tetragonal Nb3V in P4/mmm; HSE12; cell volume 66.83 Å³; number of formula units Z 1
rhombohedral HgCd4STe4 in R3m; HISS; cell volume (hexagonal axes) 980.1 Å³; number of atoms in the cell 30; volume per atom 32.67 Å³
tetragonal ordered CdS0.5Se0.5 in P4/mmm; DFT (LDA); cell volume 82.86 Å³; number of atoms in the cell 4
wurtzite Si0.5Ge0.5; MACE-MPA-0 (machine-learned potential); cell volume (4 atoms) 87.48 Å³
trigonal Bi2AlGa in P3m1; PBEsol+D3(BJ); cell volume 122.7 Å³; number of formula units Z 1; volume per atom 30.67 Å³
tetragonal In2BP2As in I-4m2; DFT-r2SCAN; cell volume (12 atoms) 254.2 Å³
hafnon (hafnium silicate); MACE-MPA-0 (machine-learned potential); cell volume (Z = 4) 264.1 Å³
tetragonal Li2KS2 in I4/mmm; DFT-PBE; cell volume (10 atoms) 198.6 Å³
tetragonal BiAgCaF6 in P4_2nm; DFT-r2SCAN; cell volume (18 atoms) 311.0 Å³; volume per atom 17.28 Å³
tetragonal Al2TeSe4 in I4/m; DFT (LDA); cell volume (14 atoms) 337.0 Å³
tetragonal In3AgAs2Se2 in P-4m2; PET-OMAD-S (machine-learned potential); cell volume (Z = 1) 222.5 Å³
tetragonal ZnMnS2 in P-4m2; DFT (LDA); cell volume 70.80 Å³; number of atoms in the cell 4
orthorhombic Ir5Ru in Cmmm; SevenNet-l3i5 (machine-learned potential); cell volume (Z = 2) 173.2 Å³; volume per atom 14.43 Å³
rhombohedral silver indium sulfide in R-3m; DFT-r2SCAN; cell volume (hexagonal axes, 12 atoms) 239.3 Å³
C in Fd-3m; DFT-PBEsol; cell volume (8 atoms) 44.99 Å³
tetragonal GaScP2O8 in P-4; DFT-PBEsol; cell volume (12 atoms) 203.9 Å³
monoclinic SnMnCu2OSe3 in Cm; DFT-PBEsol; cell volume 316.2 Å³; number of formula units Z 2
TiNiGe in P4/nmm; PET-OMat-S (machine-learned potential); cell volume 85.09 Å³; number of atoms in the cell 6
orthorhombic Zn6Cu5Pt in Cmmm; DFT-r2SCAN; cell volume (24 atoms) 307.2 Å³; volume per atom 12.80 Å³
triclinic KNF5 in P-1; DFT-r2SCAN; cell volume 241.8 Å³; number of formula units Z 2
WPt2Ni in Pmmm; DFT-HSE06; cell volume 56.00 Å³; number of formula units Z 1; volume per atom 14.00 Å³
orthorhombic GaAl5Sr4 in Amm2; SG4; cell volume 581.0 Å³; number of formula units Z 2
rhombohedral Ga4InSb5 in R3m; DFT-PBEsol; cell volume (hexagonal axes) 893.0 Å³; number of formula units Z 3
Nb4B2SnAs in P-6m2; DFT-r2SCAN; cell volume (Z = 1) 125.5 Å³